Simulation summary

According to DFT (r2SCAN), BiLaO₃ (Pnma) (T/K = 300) has a phonon thermal conductivity of 3.5 W/mK, a lattice thermal conductivity κ_pure of isotopically pure material of 3.5 W/mK, a lattice thermal conductivity at a crystallite size of 100 nm of 2.7 W/mK, a lattice heat diffusivity of 1.6 mm²/s, a volumetric heat capacity at constant volume of 2.10 MJ/(m³ K) and an anharmonic linewidth/frequency (heat-capacity-weighted, %) of 2.7.

At the DFT (r2SCAN) level, CrYS₃ (Pnma) (T/K = 300) shows a lattice thermal conductivity κ_L in the a direction of 3.8 W/mK, a lattice thermal conductivity along [010] of 2.7 W/mK and a κ_lat (c axis) of 2.4 W/mK.

At the r2SCAN+U level, SrMnO(BO3) (Pnma) (at 300 K) shows a lattice thermal conductivity κ_L in the a direction of 2.8 W/mK, a lattice thermal conductivity along [010] of 3.8 W/mK and a κ_lat (c axis) of 3.1 W/mK.

According to r2SCAN+rVV10, InAgSiSe₄ (I4̄) (T/K = 300) has a lattice thermal conductivity κ_L in the a direction of 1.4 W/mK, a lattice thermal conductivity along [010] of 1.4 W/mK and a κ_lat (c axis) of 1.6 W/mK.

According to r2SCAN+rVV10, CuInGeSe4 (I-4) (at 600 K) has a phonon thermal conductivity of 2.1 W/mK, a lattice thermal conductivity κ_pure of isotopically pure material of 2.1 W/mK, a lattice thermal conductivity at a crystallite size of 100 nm of 1.4 W/mK, a lattice heat diffusivity of 1.3 mm²/s, a volumetric heat capacity at constant volume of 1.63 MJ/(m³ K) and an anharmonic linewidth/frequency (heat-capacity-weighted, %) of 3.6.

At the DFT (r2SCAN) level, Al₅As₃Se₃ (Pmm2) (T/K = 600) shows a lattice thermal conductivity κ_L in the a direction of 11 W/mK, a lattice thermal conductivity along [010] of 4.4 W/mK and a κ_lat (c axis) of 6.2 W/mK.

According to DFT (r2SCAN), ordered Mg₀.₂₅Zn₀.₇₅CO₃ (R3̄) (T/K = 300) has a lattice thermal conductivity κ_L in the a direction of 4.7 W/mK, a lattice thermal conductivity along [010] of 4.7 W/mK and a κ_lat (c axis) of 5.0 W/mK.

At the DFT (r2SCAN) level, BeZn₄S₅ (I4̄m2) (T/K = 300) shows a phonon thermal conductivity of 20 W/mK, a lattice thermal conductivity κ_pure of isotopically pure material of 21 W/mK, a lattice thermal conductivity at a crystallite size of 100 nm of 7.0 W/mK, a lattice heat diffusivity of 10 mm²/s, a volumetric heat capacity at constant volume of 1.96 MJ/(m³ K) and an anharmonic linewidth/frequency (heat-capacity-weighted, %) of 1.2.

At the r2SCAN+rVV10 level, PrOBr (P4/nmm) (at 300 K) shows a phonon thermal conductivity of 5.9 W/mK, a lattice thermal conductivity κ_pure of isotopically pure material of 5.9 W/mK, a lattice thermal conductivity at a crystallite size of 100 nm of 4.7 W/mK, a lattice heat diffusivity of 3.3 mm²/s, a volumetric heat capacity at constant volume of 1.78 MJ/(m³ K) and an anharmonic linewidth/frequency (heat-capacity-weighted, %) of 1.2.

At the r2SCAN+rVV10 level, GeP₂S₆ (R3) (T/K = 600) shows a phonon thermal conductivity of 3.0 W/mK, a lattice thermal conductivity κ_pure of isotopically pure material of 3.1 W/mK, a lattice thermal conductivity at a crystallite size of 100 nm of 2.2 W/mK, a lattice heat diffusivity of 1.6 mm²/s, a volumetric heat capacity at constant volume of 1.86 MJ/(m³ K) and an anharmonic linewidth/frequency (heat-capacity-weighted, %) of 3.7.

At the DFT (r2SCAN) level, TaMg₂N₃ (C2/c) (T/K = 600) shows a lattice thermal conductivity κ_L in the a direction of 12 W/mK, a lattice thermal conductivity along [010] of 6.7 W/mK and a κ_lat (c axis) of 13 W/mK.

At the r2SCAN+U level, SnMn₃O₈ (P6₃mc) (T/K = 300) shows a lattice thermal conductivity κ_L in the a direction of 30 W/mK, a lattice thermal conductivity along [010] of 30 W/mK and a κ_lat (c axis) of 23 W/mK.

According to r2SCAN+rVV10, SnSeS (C2/m) (at 300 K) has a phonon thermal conductivity of 8.3 W/mK, a lattice thermal conductivity κ_pure of isotopically pure material of 8.5 W/mK, a lattice thermal conductivity at a crystallite size of 100 nm of 4.9 W/mK, a lattice heat diffusivity of 5.4 mm²/s, a volumetric heat capacity at constant volume of 1.55 MJ/(m³ K) and an anharmonic linewidth/frequency (heat-capacity-weighted, %) of 2.1.

According to DFT (r2SCAN), TiPdMnSe₄ (Cm) (T/K = 300) (remark: metallic, and in good metals electrons carry most of the heat; the lattice part leaves out scattering by electrons, so may be too high) has a phonon thermal conductivity of 1.1 W/mK, a lattice thermal conductivity κ_pure of isotopically pure material of 1.1 W/mK, a lattice thermal conductivity at a crystallite size of 100 nm of 0.92 W/mK, a lattice heat diffusivity of 0.54 mm²/s, a volumetric heat capacity at constant volume of 1.96 MJ/(m³ K) and an anharmonic linewidth/frequency (heat-capacity-weighted, %) of 4.6.

According to r2SCAN+rVV10, InPSe₃S (P1) (T/K = 600) has a phonon thermal conductivity of 1.1 W/mK, a lattice thermal conductivity κ_pure of isotopically pure material of 1.1 W/mK, a lattice thermal conductivity at a crystallite size of 100 nm of 0.84 W/mK, a lattice heat diffusivity of 0.71 mm²/s, a volumetric heat capacity at constant volume of 1.50 MJ/(m³ K) and an anharmonic linewidth/frequency (heat-capacity-weighted, %) of 3.6.

At the DFT (r2SCAN) level, Ca2LaNbO6 (Pc) (at 300 K) shows a phonon thermal conductivity of 1.6 W/mK, a lattice thermal conductivity κ_pure of isotopically pure material of 1.6 W/mK, a lattice thermal conductivity at a crystallite size of 100 nm of 1.4 W/mK, a lattice heat diffusivity of 0.65 mm²/s, a volumetric heat capacity at constant volume of 2.46 MJ/(m³ K) and an anharmonic linewidth/frequency (heat-capacity-weighted, %) of 5.6.